DFT results

We ran PBEsol on monoclinic In2S3 (space group #11) and found that its unit cell volume is 227.0 Å³, its number of formula units Z is 2 and its volume per atom is 22.70 Å³.
We ran r2SCAN on Mn4Fe2Ga3 (space group I4/mmm) and found that its unit cell volume (Z = 2) is 246.4 Å³.
We ran r2SCANh on tetragonal SnAl16Mg7Ge8N32 (space group #121) and found that its volume of the conventional unit cell (128 atoms) is 1426 Å³ and its volume per atom is 11.14 Å³.
When monoclinic InYB2N4 (space group #8) is calculated with PET-OMAD-S+D3(BJ) (machine-learned potential), the unit cell volume (Z = 2) is 189.4 Å³.
We ran r2SCAN on cubic GaSb (space group #205) and found that its unit cell volume (16 atoms) is 424.1 Å³.
When tetragonal Rh9TiHf2 (space group #123) is calculated with r2SCAN, the unit-cell volume (12 atoms) is 175.9 Å³ and the volume per atom is 14.66 Å³.
When Cs8H3S (space group R-3m) is calculated with r2SCAN, the volume of the conventional unit cell (hexagonal axes, 36 atoms) is 2081 Å³ and the volume per atom is 57.80 Å³.
When P-phase NaNbO3 (space group Pbcm) is calculated with r2SCAN, the volume of the unit cell (Z = 8) is 474.4 Å³ and the volume per atom is 11.86 Å³.
We ran HSE06 on triclinic La2Pb4O7 (space group #2) and found that its volume of the unit cell (26 atoms) is 546.3 Å³.
When trigonal WCePbO6 (space group #163) is calculated with r2SCAN, the unit cell volume (Z = 2) is 279.0 Å³.
We ran r2SCAN+rVV10 on CF2OS (space group P21/c) and found that its cell volume (Z = 4) is 295.7 Å³.
When rhombohedral NbMnS2 (space group #160) is calculated with r2SCAN+rVV10, the volume of the conventional unit cell (hexagonal axes, Z = 3) is 189.5 Å³.